At the r²SCAN with HSE06 band edges level, Zr vacancy in CuInZrSe3 (Cmcm) shows a (−3/−4) defect level above the top of the valence band of 0.02 eV and a (−3/−4) defect level below the bottom of the conduction band of 0.77 eV.
At the r²SCAN+U level, Ni₄P₃O₁₂ (P2₁/c) (remark: the magnetic order is undecided) shows a maximum local magnetic moment of 1.72 Bohr magnetons, a net magnetization of 0.17 T, a magnitude of the spin polarisation P at the Fermi energy of 100 % and an energy of the lowest non-ferromagnetic order relative to the ferromagnetic state of -2 meV per magnetic atom.
According to r2SCAN meta-GGA, the Hᵢ–Vac_{Ga} pair in IGZO (P2/m) (ordered alloy) (remark: the host may rearrange around v_Ga–H_i(+1)) has a (+1/−2) defect level above the top of the valence band of 0.29 eV.
At the r²SCAN+rVV10 shifted to the HSE06 gap level, cubic sodium antimonide (Fm3̄m) shows an α_dir(589 nm) of 6.4 per μm and a η_max of an ideal 0.5 μm thick solar cell (direct transitions only) of 30.8 %.
At the HSE06 hybrid DFT level, MnTi5N6 (C2/m) shows a calculated bandgap energy of 0.00 eV.
At the HSE06 + spin-orbit coupling level, holes in indium(I) chloride (Cmcm) shows a maximum power factor divided by relaxation time at 300 K of 7.8 ×10¹⁰ W/(m K² s), a maximum power factor divided by relaxation time at 600 K of 17 ×10¹⁰ W/(m K² s) and a maximum power factor divided by relaxation time at 900 K of 25 ×10¹⁰ W/(m K² s).
According to r²SCAN + spin-orbit coupling, γ-indium monoselenide (remark: The undoped crystal's own electrons and holes change the coefficient by 10 μV/K or more up to 10¹⁸ per cm³ at 900 K, and the second set's often at heavier doping and lower temperature too. Those values hang on the gap, and on giving electrons and holes the same relaxation time. r2SCAN usually makes a gap too narrow. HSE06 gives these bands a gap of 1.13 eV) has a thermoelectric power of the undoped crystal at 600 K of -295 uV/K and a thermoelectric power of the undoped crystal at 900 K of -208 uV/K.
At the HSE06 hybrid DFT level, the (001) facet of Au₂Nb (Cmcm) (12.0 Å thick layer) shows a calculated bandgap energy of 0.00 eV.
According to r2SCAN meta-GGA, Au₃K₄I (R3̄m) has a formation energy relative to the convex hull of 52 meV per atom, an E_coh of 2.49 eV per atom, a mass per unit volume of 5.51 g/cc and a formation energy with SOC of -0.578 eV per atom.
At the PET-MAD-S 1.6 (machine-learned potential) level, ZnAuCuGeTe₄ (I4̄) shows a lowest optical phonon frequency at Γ (imaginary shown as negative) of 30.13 1/cm.
At the r2SCAN meta-GGA level, the (112̄0) facet of SnYb₂ (P6₃/mmc) (terminated by SnYb2 over SnYb2) shows a Δz of surface Sn (positive away from the slab center) of 0.00 angstrom.
At the r2SCAN meta-GGA level, the 193Ir Mössbauer spectrum of NiIrCu2 (C2/m) shows an Ir IS vs. Ir metal of 0.83 mm/s.
According to HSE06 hybrid DFT, ZnAuY₄ (P4/mmm) has a calculated bandgap energy of 0.00 eV.
At the r2SCAN meta-GGA level, Hf₃GeO₈ (I4̄2m) shows a vibrational free energy at 50 K of 72 meV per atom, a vibrational free energy at 100 K of 70 meV per atom, a vibrational free energy at 200 K of 61 meV per atom, a vibrational free energy at 298 K of 46 meV per atom, a vibrational free energy at 600 K of -37 meV per atom and a vibrational free energy at 1000 K of -202 meV per atom.
At the r²SCAN with HSE06 band edges level, Hf on Nd's site in Nd(SO4)(OH) (P21/c) (in the growth that favours it most) shows a formation energy E_f of the defect with charge +1 for a Fermi level at the top of the valence band of -1.83 eV, a formation energy E_f of the defect with charge 0 for a Fermi level at the top of the valence band of 3.89 eV and a formation energy E_f of the defect with charge -1 for a Fermi level at the top of the valence band of 8.58 eV.
According to r²SCAN+rVV10, ZrBaSb₂ (R3̄m) (remark: metallic, and in good metals electrons carry most of the heat) has a Pugh's ratio B/G of 1.86, a compressional wave velocity of 3.92 km s⁻¹, a shear sound velocity of 2.20 km s⁻¹, an average speed of sound of 2.44 km s⁻¹, a Debye temp. of 229 K and a minimum lattice contribution to the thermal conductivity of 0.46 W/m·K.
Measurements on Nb2O5 (orthorhombic, Pbam) find a band gap of 3.5 eV. At the r2SCAN meta-GGA level, Nb2O5 (Pmmn) shows a calculated smallest valence-to-conduction band gap at the same k-point of 3.423 eV.
At the GGA-PBEsol level, Co₂RuFeZr₂Sc₂ (I4mm) ((001) plane strained biaxially by +1.2%) shows a lowest optical phonon frequency at Γ (imaginary shown as negative) of 111.0 1/cm.
At the r²SCAN+rVV10 level, SnLa₄AsS₂ (P2/m) shows a colour parameter L* of 62, a CIELAB red-green coordinate a* of 2, a b* value of -3 and a C* of 4.
At the r²SCAN+U level, FeCu₃La₂Sr₂O₁₀ (Pbam) shows a modulus of rigidity of 68.8 GPa, a Young's modulus of 178 GPa, a Poisson's ratio of 0.30, a mass per unit volume of 6.35 g/cc, a bulk modulus of 144 GPa and a universal elastic anisotropy index of 0.48.
According to HSE06 + spin-orbit coupling, holes in molybdenum trioxide (Cmcm) has a Seebeck coefficient (1e+18 cm⁻³ doping, 900 K) of 382 uV/K, a Seebeck coefficient (1e+19 cm⁻³ doping, 900 K) of 563 uV/K, a Seebeck coefficient (1e+20 cm⁻³ doping, 900 K) of 370 uV/K and a Seebeck coefficient (1e+21 cm⁻³ doping, 900 K) of 173 uV/K.
According to vdW-DF3-opt2, 3R-tantalum disulfide (R3m) has a net spin moment of 0.00 μB/atom.
At the r²SCAN with HSE06 band edges level, the point defect F_{O} in Bi₂Te₄O₁₁ (P2₁/c) (Wyckoff 4e, fractional coordinates (0.06, 0.65, 0.34), defect formation energy minimized over allowed chemical potentials) shows a formation energy E_f of the defect with charge +1 for a Fermi level at the top of the valence band of -1.82 eV and a formation energy E_f of the defect with charge -1 for a Fermi level at the top of the valence band of 3.58 eV.
At the r2SCAN meta-GGA level, Pd₃Ru₃Ta₂ (Pmmm) shows a Ta 5d orbital occupancy per atom of 3.7, a barycentre of the filled part of the Ta 5d band referenced to the Fermi energy of -3.15 eV, a Ru 4d orbital occupancy per atom of 7.3, a barycentre of the filled part of the Ru 4d band referenced to the Fermi energy of -2.56 eV, a Pd 4d orbital occupancy per atom of 9.1 and a barycentre of the filled part of the Pd 4d band referenced to the Fermi energy of -3.90 eV.